DFT results

We ran r2SCAN+rVV10 on Sr2Rh2Zn in P-3m1 and found that its conventional cell volume (5 atoms) is 146.8 Å³. We ran SevenNet-0 (machine-learned potential) on Mn3Al in Fm-3m, no. 225 (remark: not the ground state) and found that its conventional cell volume (16 atoms) is 187.1 Å³. We ran DFT-PBEsol on SiSe2 in P41212 and found that its conventional cell volume is 302.3 Å³ and its number of atoms in the cell is 12. When InAlP2 in P3m1, no. 156 is calculated with DFT (LDA), the conventional cell volume (4 atoms) is 89.37 Å³. When Ni2P in P-62m is calculated with DFT-PBEsol, the conventional cell volume is 96.90 Å³ and the number of formula units Z is 3. We ran r2SCAN+rVV10 on CsBiHgSe3 in Cmcm, no. 63 and found that its conventional cell volume (Z = 4) is 762.7 Å³. When CrTi3ZrN5 in I4mm is calculated with SevenNet-l3i5 (machine-learned potential), the conventional cell volume is 204.0 Å³, the number of atoms in the cell is 20 and the volume per atom is 10.20 Å³. We ran DFT-HSE06 on RbCu3O2 in C2/m, no. 12 and found that its conventional cell volume is 988.3 Å³, its number of formula units Z is 8 and its volume per atom is 20.59 Å³. When FeCo4Pd2Pt3 in Pmm2, no. 25 is calculated with EAM (force field), the conventional cell volume is 129.5 Å³, the number of formula units Z is 1 and the volume per atom is 12.95 Å³. When K2Hg3Sn2S8 in Aea2, no. 41 is calculated with DFT-PBE, the conventional cell volume is 1799 Å³ and the number of atoms in the cell is 60. We ran PET-OMat-S+D3(BJ) (machine-learned potential) on WMoS2Te2 in Cm, no. 8 and found that its conventional cell volume is 256.8 Å³ and its number of formula units Z is 2. When InGa2Al3N6 in Cm is calculated with PET-OMat-S (machine-learned potential), the conventional cell volume is 284.0 Å³ and the number of formula units Z is 2. When MnCu3 in P6_3/mmc, no. 194 is calculated with DFT-r2SCAN, the conventional cell volume is 98.72 Å³, the number of atoms in the cell is 8 and the volume per atom is 12.34 Å³. We ran DFT-r2SCAN on SrTiC in P6_3/mmc, no. 194 and found that its conventional cell volume (Z = 2) is 116.9 Å³. When CsLi3Cl4 in Cmcm, no. 63 is calculated with DFT-r2SCAN, the conventional cell volume is 739.2 Å³ and the number of formula units Z is 4. We ran MACE-MPA-0 (machine-learned potential) on FeIr2Al3 in P4/mmm, no. 123 and found that its conventional cell volume is 77.73 Å³, its number of formula units Z is 1 and its volume per atom is 12.96 Å³. When half-Heusler ScNiSb in F-43m is calculated with DFT-r2SCAN, the conventional cell volume (Z = 4) is 224.4 Å³. We ran MACE-MPA-0+D3(BJ) (machine-learned potential) on Ba3SiS in Imma, no. 74 and found that its conventional cell volume is 784.5 Å³ and its number of atoms in the cell is 20. We ran DFT-r2SCAN on Gd4VO4Se4 in C2/m, no. 12 and found that its conventional cell volume (26 atoms) is 505.7 Å³ and its volume per atom is 19.45 Å³. We ran r2SCAN+U on BiFe2SnO6 in P1, no. 1 and found that its conventional cell volume (Z = 1) is 122.9 Å³ and its volume per atom is 12.29 Å³. When titanium disulfide in P6_3/mmc, no. 194 is calculated with DFT (LDA), the conventional cell volume is 105.9 Å³ and the number of atoms in the cell is 6. When LiAg2SbSe4 in P-42m, no. 111 is calculated with PET-OMat-S (machine-learned potential), the conventional cell volume (Z = 1) is 282.5 Å³. When NbMoSn2S5Se3 in Cm, no. 8 is calculated with DFT (LDA), the conventional cell volume is 521.4 Å³ and the number of atoms in the cell is 24. When CoPtAsI in P3m1, no. 156 is calculated with DFT-PBE, the conventional cell volume (Z = 1) is 78.76 Å³ and the volume per atom is 19.69 Å³. We ran DFT-PBE on SrAcSn2O6 in Imm2 and found that its conventional cell volume is 299.0 Å³ and its number of formula units Z is 2. We ran HSE12s on Ba2IrAl in R3m, no. 160 and found that its conventional cell volume (hexagonal axes, Z = 3) is 445.1 Å³. When brownmillerite-type Sr2Co2O5 in Ima2, no. 46 is calculated with r2SCAN+D3, the conventional cell volume (Z = 4) is 473.8 Å³. When CoRh in Pmma is calculated with DFT-r2SCAN, the conventional cell volume (4 atoms) is 50.28 Å³. We ran DFT (LDA) on Li2SrSiO4 in I-42m and found that its conventional cell volume (16 atoms) is 170.6 Å³. We ran r2SCAN+rVV10 on thiospinel CuNi2S4 and found that its conventional cell volume (Z = 8) is 859.6 Å³. When Cs2GeP2 in Ibam, no. 72 is calculated with r2SCAN+rVV10, the conventional cell volume is 671.4 Å³ and the number of formula units Z is 4. When lithium indium oxide in R-3m, no. 166 is calculated with MACE-MPA-0 (machine-learned potential), the conventional cell volume (hexagonal axes) is 135.7 Å³ and the number of formula units Z is 3.